Calculated properties

MgB2Te4 [I4/m] by B3LYP → unit-cell volume 405.2 Å³, number of atoms in the cell 14
GeSnSe₄ [Imma, orthorhombic] by r²SCAN → unit cell volume 606.8 Å³, number of formula units Z 4, volume per atom 25.28 Å³
Ru₇Ni [P4/mmm, tetragonal] by PET-OMat-S (machine-learned potential) → unit cell volume (Z = 1) 110.8 Å³, volume per atom 13.85 Å³
Sr2Pd2In [C2/c] by r²SCAN → unit-cell volume 515.7 Å³, number of formula units Z 4
BaLa2O4 [Pnma] by PBE0 → unit cell volume (28 atoms) 500.4 Å³
PbCa₃O₄ [Pm3̄m, cubic] by GGA-PBEsol → volume of the conventional unit cell (8 atoms) 117.5 Å³, volume per atom 14.69 Å³
C₁₁H₈Br₂ [P1̄, triclinic] by r2SCAN+rVV10 → unit cell volume (Z = 2) 470.0 Å³, volume per atom 11.19 Å³
Li6AsPO8 [P23] by vdW-DF → volume of the unit cell 171.3 Å³, number of atoms in the cell 16, volume per atom 10.71 Å³
In₂GaBAs₄ [I4̄, tetragonal] by HSE → unit-cell volume (16 atoms) 360.0 Å³
Na5VO5 [C2/c] by PBE+U → volume of the unit cell 599.3 Å³, number of formula units Z 4
BaSrHf₂O₆ [Cmmm, orthorhombic] by GGA-PBEsol → unit-cell volume 281.1 Å³, number of atoms in the cell 20, volume per atom 14.06 Å³
rutile vanadium(IV) oxide by HSE12s → unit cell volume (Z = 2) 57.61 Å³, volume per atom 9.601 Å³
cobalt arsenic sulfide [Pmn2₁, orthorhombic] by PET-OMat-S (machine-learned potential) → cell volume (Z = 2) 89.72 Å³, volume per atom 14.95 Å³
InVCl₂F₂ [P4/mmm, tetragonal] by r2SCAN+U → unit cell volume (Z = 1) 125.4 Å³
antiperovskite Ti₃AlC by TPSS → volume of the conventional unit cell 72.34 Å³, number of formula units Z 1
YTiRu2 [P4/mmm] by PET-OMat-S (machine-learned potential) → unit cell volume (4 atoms) 68.22 Å³, volume per atom 17.06 Å³
CuTh₂N₃ [Immm, orthorhombic] by r²SCAN → cell volume V (12 atoms) 201.5 Å³
VRe [Pm3̄m, cubic] by rSCAN → volume of the unit cell 27.64 Å³, number of formula units Z 1
Ba4Cd2BiAs3 [Cm] by HSE → unit-cell volume (20 atoms) 692.0 Å³
Ga₅Si₉As₆ [P4̄m2, tetragonal] by r²SCAN → conventional cell volume (20 atoms) 430.4 Å³
PbTa₂PS₂ [P6̄m2, hexagonal] by r²SCAN → conventional cell volume 119.0 Å³, number of formula units Z 1
AuCuF₆ [R3̄, rhombohedral] by r²SCAN → cell volume (hexagonal axes, 24 atoms) 330.9 Å³, volume per atom 13.79 Å³
Nb₃Mo₃Si₂ [R32, rhombohedral] by r2SCAN+D3(BJ) → cell volume V (hexagonal axes, 24 atoms) 366.4 Å³
Ca2Ga3Al [Cm] by PET-OMAD-S (machine-learned potential) → cell volume 248.7 Å³, number of atoms in the cell 12, volume per atom 20.72 Å³
Zr₄Mn₃Fe₃Ni₂ [P6̄m2, hexagonal] by r²SCAN → volume of the unit cell 184.6 Å³, number of atoms in the cell 12, volume per atom 15.38 Å³
CaGaScN₂ [R3m, rhombohedral] by GGA-PBEsol → unit cell volume (hexagonal axes) 208.2 Å³, number of atoms in the cell 15, volume per atom 13.88 Å³
BaPdP [P6₃/mmc, hexagonal] by MACE-MPA-0 (machine-learned potential) → cell volume (6 atoms) 147.2 Å³
Ta2WMo2 [Fmmm] by rSCAN → unit-cell volume 330.2 Å³, number of atoms in the cell 20, volume per atom 16.51 Å³
SnNbS₂ [P3̄m1, trigonal] by r²SCAN → cell volume (8 atoms) 171.1 Å³, volume per atom 21.39 Å³
NaCl-type thulium monoarsenide by r2SCAN+rVV10 → volume of the conventional unit cell 184.5 Å³, number of atoms in the cell 8
Mg₂InGaAl₂O₈ [Pm, monoclinic] by GGA-PBE → unit cell volume 153.5 Å³, number of formula units Z 1
SrLaS2F [P4/nmm] by vdW-DF-cx → cell volume (Z = 2) 236.4 Å³